At the r2SCAN level, Li3NbO4 (trilithium niobate) (P2/c, monoclinic) (temperature: 300 K) shows a median MFP of heat-carrying phonons of 19 nm, a median vg (heat carriers) of 4.3 km/s and a median relaxation time of heat-carrying phonons of 3.9 ps. At the r2SCAN level, Co5GaS8 (F-43m, cubic) shows a band center ε_3p − E_VBM of occupied S states of -4.51 eV.